Crystal  Symmetry  Theory  Result
CaGeF6  Fm-3m  r²SCAN  unit cell volume 527.7 Å³; number of atoms in the cell 32; volume per atom 16.49 Å³
trigonal Cd4Zn2Se5Te  No. 156  BEEF-vdW  unit cell volume (Z = 1) 353.4 Å³